Calculated properties

r2SCAN+rVV10 run on rhombohedral B(10-11)/chalcopyrite-type CuPN2(100) interface finished: work of separation = 3.05 J/m², shortest distance across = 1.53 Å, interface dipole = 0.39 eV
DFT (r2SCAN) run on monoclinic Na2CuU2S6 (space group C2/c, No. 15) finished: formation energy = -1.46 eV/atom
r2SCAN+rVV10 run on monoclinic Nb2MoO6 (space group C2, No. 5) (remark: the magnetic order is undecided) finished: net magnetic moment = 0.15 μB/atom
r2SCAN + spin-orbit coupling run on tetragonal PbTiO3 (space group P4mm), holes finished: Seebeck coefficient at 300 K (doping 1e+18 per cm³) = 492 μV/K, Seebeck coefficient at 300 K (doping 1e+19 per cm³) = 296 μV/K, Seebeck coefficient at 300 K (doping 1e+20 per cm³) = 120 μV/K, Seebeck coefficient at 300 K (doping 1e+21 per cm³) = 31 μV/K
DFT (r2SCAN) run on orthorhombic PtCu2Al6 (space group Immm, No. 71) finished: bulk modulus = 116 GPa
SCAN run on hexagonal LaTeF (space group P-6m2, No. 187) finished: theoretical band gap = 1.05 eV
DFT (r2SCAN) run on orthorhombic Cs3KRb2O6 (space group Imm2, No. 44), +2.4% biaxial strain in the (001) plane finished: mean electron effective mass = 0.63 m_e
DFT (r2SCAN) run on Zr5Ga3O (space group P63/mcm) finished: plasma energy (a) = 2.1 eV, plasma energy (c) = 2.9 eV
r2SCAN+rVV10 with HSE06 band edges run on orthorhombic Au2(SeO3)2(SeO4) (space group Cmc2_1, No. 36), Sr_{Au} center (remark: further charges may be stable) finished: emission width at 300 K (hole capture at charge -1) = 0.34 eV
r2SCAN+rVV10 run on triclinic C26H30Co2N16O6 (space group P-1, No. 2) finished: elastic constant (C24) = -10.6 GPa, elastic constant (C25) = -0.3 GPa, elastic constant (C26) = 3.1 GPa, elastic constant (C34) = -3.3 GPa, elastic constant (C35) = -1.4 GPa, elastic constant (C36) = -0.3 GPa
TASK run on Pb6S5Se (space group P-3m1) (remark: doubtful) finished: mean electron effective mass = 0.21 m_e
DFT (r2SCAN) run on orthorhombic Ti3IrO (space group Cmcm, No. 63) finished: shear modulus = 95.3 GPa, Young's modulus = 248 GPa, Poisson ratio = 0.30, density = 8.71 g/cm³, hydrostatic bulk modulus = 207 GPa, universal anisotropy index = 0.32
r2SCAN+U run on tetragonal Sr2NiO3Cl (space group P4/nmm, No. 129) (remark: metallic, and in good metals electrons carry most of the heat) finished: bulk over shear modulus = 1.50, longitudinal sound speed = 5.03 km/s, transverse sound speed = 2.99 km/s, mean sound speed = 3.31 km/s, Debye temperature = 396 K, minimum lattice thermal conductivity = 0.99 W/(m K)
r2SCAN+U run on cubic CuMnFe4O8 (space group F-43m, No. 216) finished: site moments (Cu) = -0.48 μB, site moments (Mn) = -3.91 μB, site moments (Fe) = 3.97 μB
r2SCAN + spin-orbit coupling run on wurtzite cuprous hydride (remark: The undoped crystal's own electrons and holes change the coefficient by 10 μV/K or more up to 10¹⁸ per cm³ at 600 K and up to 10¹⁹ at 900 K, and the second set's often at heavier doping and lower temperature too. Those values hang on the gap, and on giving electrons and holes the same relaxation time. r2SCAN usually makes a gap too narrow. HSE06 gives these bands a gap of 1.46 eV) finished: undoped conductivity over relaxation time (a, 600 K) = 0.0055 ×10¹⁸ per Ω m s, undoped conductivity over relaxation time (a, 900 K) = 0.11 ×10¹⁸ per Ω m s, undoped conductivity over relaxation time (c, 600 K) = 0.026 ×10¹⁸ per Ω m s, undoped conductivity over relaxation time (c, 900 K) = 0.49 ×10¹⁸ per Ω m s
r2SCAN+rVV10 run on P4/nmm SnO(001) on Pnma GeSe(001) finished: work of separation = 0.357 J/m², shortest distance across = 3.16 Å, interface dipole = -0.185 eV
DFT (LDA) run on trigonal MgTlO6I (space group P312, No. 149), at 16 GPa (remark: without LO-TO splitting) finished: highest zone-center phonon frequency = 773 cm-1
DFT (r2SCAN) run on monoclinic Pt2AgGe4 (space group C2/m, No. 12) finished: reflectance (450 nm) = 51 %, reflectance (550 nm) = 57 %, reflectance (633 nm) = 64 %, reflectance (650 nm) = 64 %
r2SCAN+U run on KEuCu2Te4 (space group P4mm) finished: mean spins with what they induce (Eu) = 6.93 μB
DFT (r2SCAN) run on AgCrGeSe3 (space group Cmcm) finished: elastic constant (C11) = 93.6 GPa, elastic constant (C12) = 26.6 GPa, elastic constant (C13) = 29.4 GPa, elastic constant (C22) = 44.3 GPa, elastic constant (C23) = 46.5 GPa, elastic constant (C33) = 154 GPa
hybrid DFT (HSE06) run on monoclinic Ac3Si2S8I (space group C2/c, No. 15), V_{Ac} center, site 8f at 0.2 0.38 0.68 finished: transition level above valence band (-1/-3) = 1.55 eV, transition level below conduction band (-1/-3) = 2.46 eV
PBEsol+DMFT run on cubic InCr4NiSe8 (space group F-43m, No. 216) finished: theoretical band gap = 0.36 eV
r2SCAN+rVV10 run on C9H8BrIOSe (space group P21) finished: electron mass (at 4° from a) = 2.3 m_e, electron mass (at 4° from the normal to the ab plane) = 5.7 m_e, electron mass (along b) = 11 m_e
r2SCAN+U+rVV10 run on monoclinic CaVBr4 (space group C2/m, No. 12) finished: electron mass within layers = 2.4 m_e, electron density of states mass = 9.8 m_e, effective density of conduction states at 300 K = 7.6e+20 per cm³, distance to the next conduction band of its spin = 0.03 eV, hole mass = 6.3 m_e, hole mass within layers = 5.9 m_e